{"compound": "tetragonal VFe3Se4", "space_group": "No. 81", "method": "r2SCAN shifted to the HSE06 gap", "long-wavelength limit of the optical refractive index n∞": 3.08, "electronic part of the relative permittivity (εel)": 9.47, "n(589 nm)": 4.15, "long-wavelength birefringence": 0.004, "589 nm birefringence": 0.357, "direct absorption onset at α = 1 μm⁻¹ [eV]": 1.68}
{"compound": "orthorhombic CrLi5Cl8", "space_group": "No. 65", "method": "r2SCAN+U shifted to the HSE06 gap", "long-wavelength limit of the optical refractive index n∞": 1.76, "electronic part of the relative permittivity (εel)": 3.10, "n(589 nm)": 1.79, "long-wavelength birefringence": 0.011, "589 nm birefringence": 0.013, "Abbe value": 32}
{"compound": "monoclinic Zn2Ag2Cl7", "space_group": "No. 12", "method": "r2SCAN+rVV10 shifted to the HSE06 gap", "long-wavelength limit of the optical refractive index n∞": 2.88, "electronic part of the relative permittivity (εel)": 8.31, "n(589 nm)": 1.54, "long-wavelength birefringence": 1.567, "589 nm birefringence": 0.401, "direct absorption onset at α = 1 μm⁻¹ [eV]": 0.62}
{"compound": "tetragonal HfRb2I2Cl4", "space_group": "No. 139", "method": "r2SCAN shifted to the HSE06 gap+SOC", "long-wavelength limit of the optical refractive index n∞": 1.86, "electronic part of the relative permittivity (εel)": 3.45, "n(589 nm)": 1.91, "long-wavelength birefringence": 0.091, "589 nm birefringence": 0.116, "Abbe value": 20}
{"compound": "orthorhombic Bi3NaO4Br2", "space_group": "No. 38", "method": "r2SCAN shifted to the HSE06 gap", "long-wavelength limit of the optical refractive index n∞": 2.21, "electronic part of the relative permittivity (εel)": 4.88, "n(589 nm)": 2.29, "long-wavelength birefringence": 0.130, "589 nm birefringence": 0.147, "Abbe value": 20}
{"compound": "trigonal NpPbLiBr6", "space_group": "No. 163", "method": "r2SCAN+rVV10 shifted to the HSE06 gap", "long-wavelength limit of the optical refractive index n∞": 1.95, "electronic part of the relative permittivity (εel)": 3.80, "n(589 nm)": 2.00, "long-wavelength birefringence": 0.040, "589 nm birefringence": 0.049, "Abbe value": 23}
{"compound": "TlScSb2O8", "space_group": "Cmmm", "method": "r2SCAN shifted to the HSE06 gap", "long-wavelength limit of the optical refractive index n∞": 2.03, "electronic part of the relative permittivity (εel)": 4.12, "n(589 nm)": 2.09, "long-wavelength birefringence": 0.131, "589 nm birefringence": 0.130, "direct absorption onset at α = 1 μm⁻¹ [eV]": 3.49}
{"compound": "triclinic Li4As2O7", "space_group": "No. 2", "method": "r2SCAN shifted to the HSE06 gap", "long-wavelength limit of the optical refractive index n∞": 1.63, "electronic part of the relative permittivity (εel)": 2.65, "n(589 nm)": 1.64, "long-wavelength birefringence": 0.011, "589 nm birefringence": 0.012, "Abbe value": 57}
{"compound": "cubic PaGaF6", "space_group": "No. 225", "method": "r2SCAN shifted to the HSE06 gap", "long-wavelength limit of the optical refractive index n∞": 1.47, "electronic part of the relative permittivity (εel)": 2.17, "n(589 nm)": 1.50, "Abbe value": 28, "direct absorption onset at α = 1 μm⁻¹ [eV]": 5.24, "theoretical onset–gap separation (E_onset − E_gap) [eV]": 1.46}
{"compound": "monoclinic Na3AgC2O6", "space_group": "No. 12", "method": "r2SCAN shifted to the HSE06 gap", "long-wavelength limit of the optical refractive index n∞": 1.62, "electronic part of the relative permittivity (εel)": 2.63, "n(589 nm)": 1.64, "long-wavelength birefringence": 0.167, "589 nm birefringence": 0.179, "Abbe value": 51}
{"compound": "rhombohedral Ba2SrB2O6", "space_group": "No. 166", "method": "r2SCAN shifted to the HSE06 gap", "long-wavelength limit of the optical refractive index n∞": 1.75, "electronic part of the relative permittivity (εel)": 3.06, "n(589 nm)": 1.77, "long-wavelength birefringence": 0.076, "589 nm birefringence": 0.081, "Abbe value": 53}
{"compound": "tetragonal Cr2SrBa2O6", "space_group": "No. 139", "method": "r2SCAN+U shifted to the HSE06 gap", "long-wavelength limit of the optical refractive index n∞": 2.10, "electronic part of the relative permittivity (εel)": 4.40, "n(589 nm)": 2.52, "long-wavelength birefringence": 0.117, "589 nm birefringence": 0.644, "direct absorption onset at α = 1 μm⁻¹ [eV]": 2.07}
{"compound": "rhombohedral ordered Mg0.5Cd0.5I2", "space_group": "No. 166", "method": "r2SCAN+rVV10 shifted to the HSE06 gap", "long-wavelength limit of the optical refractive index n∞": 2.14, "electronic part of the relative permittivity (εel)": 4.56, "n(589 nm)": 2.22, "long-wavelength birefringence": 0.030, "589 nm birefringence": 0.035, "Abbe value": 19}
{"compound": "PtN2Se2", "space_group": "C2/m", "method": "r2SCAN+rVV10 shifted to the HSE06 gap", "long-wavelength limit of the optical refractive index n∞": 2.91, "electronic part of the relative permittivity (εel)": 8.47, "n(589 nm)": 3.98, "long-wavelength birefringence": 0.689, "589 nm birefringence": 1.578, "direct absorption onset at α = 1 μm⁻¹ [eV]": 2.25}
{"compound": "tetragonal AgYOSe", "space_group": "No. 129", "method": "r2SCAN shifted to the HSE06 gap", "long-wavelength limit of the optical refractive index n∞": 2.59, "electronic part of the relative permittivity (εel)": 6.70, "n(589 nm)": 2.87, "long-wavelength birefringence": 0.045, "589 nm birefringence": 0.061, "direct absorption onset at α = 1 μm⁻¹ [eV]": 2.05}
{"compound": "triclinic C18H36B20Cu2", "space_group": "No. 2", "method": "r2SCAN+rVV10 shifted to the HSE06 gap", "long-wavelength limit of the optical refractive index n∞": 1.82, "electronic part of the relative permittivity (εel)": 3.30, "n(589 nm)": 1.85, "long-wavelength birefringence": 0.116, "589 nm birefringence": 0.136, "Abbe value": 30}
{"compound": "trigonal NpFeTlO6", "space_group": "No. 163", "method": "r2SCAN shifted to the HSE06 gap", "long-wavelength limit of the optical refractive index n∞": 2.40, "electronic part of the relative permittivity (εel)": 5.77, "n(589 nm)": 2.57, "long-wavelength birefringence": 0.211, "589 nm birefringence": 0.253, "direct absorption onset at α = 1 μm⁻¹ [eV]": 2.68}
{"compound": "orthorhombic C5H4N4S", "space_group": "No. 72", "method": "r2SCAN+rVV10 shifted to the HSE06 gap", "long-wavelength limit of the optical refractive index n∞": 1.96, "electronic part of the relative permittivity (εel)": 3.85, "n(589 nm)": 2.08, "long-wavelength birefringence": 0.606, "589 nm birefringence": 0.753, "Abbe value": 9.5}
{"compound": "triclinic Zn2P4O12·8H2O", "space_group": "No. 2", "method": "r2SCAN shifted to the HSE06 gap", "long-wavelength limit of the optical refractive index n∞": 1.52, "electronic part of the relative permittivity (εel)": 2.31, "n(589 nm)": 1.53, "long-wavelength birefringence": 0.029, "589 nm birefringence": 0.030, "Abbe value": 85}
{"compound": "Ca2GdOsO6", "space_group": "C2/m", "method": "r2SCAN shifted to the HSE06 gap", "long-wavelength limit of the optical refractive index n∞": 2.16, "electronic part of the relative permittivity (εel)": 4.65, "n(589 nm)": 2.27, "long-wavelength birefringence": 0.031, "589 nm birefringence": 0.074, "direct absorption onset at α = 1 μm⁻¹ [eV]": 2.80}
{"compound": "trigonal CeCaKBr6", "space_group": "No. 163", "method": "r2SCAN+U shifted to the HSE06 gap", "long-wavelength limit of the optical refractive index n∞": 1.62, "electronic part of the relative permittivity (εel)": 2.62, "n(589 nm)": 1.64, "long-wavelength birefringence": 0.017, "589 nm birefringence": 0.018, "Abbe value": 50}
{"compound": "rhombohedral ordered ZnSe0.8S0.2", "space_group": "No. 160", "method": "r2SCAN shifted to the HSE06 gap", "long-wavelength limit of the optical refractive index n∞": 2.43, "electronic part of the relative permittivity (εel)": 5.90, "n(589 nm)": 2.58, "long-wavelength birefringence": 0.002, "589 nm birefringence": 0.001, "direct absorption onset at α = 1 μm⁻¹ [eV]": 2.52}
{"compound": "trigonal Rb3LuB2O6", "space_group": "No. 164", "method": "r2SCAN shifted to the HSE06 gap", "long-wavelength limit of the optical refractive index n∞": 1.66, "electronic part of the relative permittivity (εel)": 2.76, "n(589 nm)": 1.68, "long-wavelength birefringence": 0.040, "589 nm birefringence": 0.042, "Abbe value": 58}
{"compound": "triclinic C13H13NO2S", "space_group": "No. 2", "method": "r2SCAN+rVV10 shifted to the HSE06 gap", "long-wavelength limit of the optical refractive index n∞": 1.82, "electronic part of the relative permittivity (εel)": 3.32, "n(589 nm)": 1.90, "long-wavelength birefringence": 0.538, "589 nm birefringence": 0.657, "Abbe value": 13}
{"compound": "tetragonal Na2Cs3I3Cl2", "space_group": "No. 139", "method": "r2SCAN shifted to the HSE06 gap+SOC", "long-wavelength limit of the optical refractive index n∞": 1.69, "electronic part of the relative permittivity (εel)": 2.84, "n(589 nm)": 1.72, "long-wavelength birefringence": 0.006, "589 nm birefringence": 0.006, "Abbe value": 29}
{"compound": "orthorhombic PtNa2O2", "space_group": "No. 71", "method": "r2SCAN shifted to the HSE06 gap", "long-wavelength limit of the optical refractive index n∞": 2.06, "electronic part of the relative permittivity (εel)": 4.26, "n(589 nm)": 2.15, "long-wavelength birefringence": 0.169, "589 nm birefringence": 0.184, "Abbe value": 17}
{"compound": "rhombohedral Pb2TlLiCl6", "space_group": "No. 146", "method": "r2SCAN+rVV10 shifted to the HSE06 gap", "long-wavelength limit of the optical refractive index n∞": 1.99, "electronic part of the relative permittivity (εel)": 3.98, "n(589 nm)": 2.07, "long-wavelength birefringence": 0.024, "589 nm birefringence": 0.025, "Abbe value": 19}
{"compound": "monoclinic BiAc2Rb3Se6", "space_group": "No. 12", "method": "r2SCAN shifted to the HSE06 gap+SOC", "long-wavelength limit of the optical refractive index n∞": 2.41, "electronic part of the relative permittivity (εel)": 5.83, "n(589 nm)": 2.70, "long-wavelength birefringence": 0.150, "589 nm birefringence": 0.239, "Abbe value": 4.1}
{"compound": "orthorhombic ZnCeCsTe3", "space_group": "No. 63", "method": "r2SCAN+rVV10 shifted to the HSE06 gap", "long-wavelength limit of the optical refractive index n∞": 2.35, "electronic part of the relative permittivity (εel)": 5.51, "n(589 nm)": 2.49, "long-wavelength birefringence": 0.134, "589 nm birefringence": 0.176, "direct absorption onset at α = 1 μm⁻¹ [eV]": 3.27}
{"compound": "monoclinic CdTl2Rb2F6", "space_group": "No. 12", "method": "r2SCAN shifted to the HSE06 gap", "long-wavelength limit of the optical refractive index n∞": 1.64, "electronic part of the relative permittivity (εel)": 2.69, "n(589 nm)": 1.67, "long-wavelength birefringence": 0.013, "589 nm birefringence": 0.013, "Abbe value": 30}
{"compound": "Bi3O4F", "space_group": "C2/c", "method": "r2SCAN shifted to the HSE06 gap+SOC", "long-wavelength limit of the optical refractive index n∞": 2.22, "electronic part of the relative permittivity (εel)": 4.94, "n(589 nm)": 2.33, "long-wavelength birefringence": 0.082, "589 nm birefringence": 0.100, "Abbe value": 15}
{"compound": "monoclinic BiPmK2Se4", "space_group": "No. 10", "method": "r2SCAN+rVV10 shifted to the HSE06 gap", "long-wavelength limit of the optical refractive index n∞": 2.61, "electronic part of the relative permittivity (εel)": 6.80, "n(589 nm)": 2.89, "long-wavelength birefringence": 0.236, "589 nm birefringence": 0.377, "direct absorption onset at α = 1 μm⁻¹ [eV]": 2.73}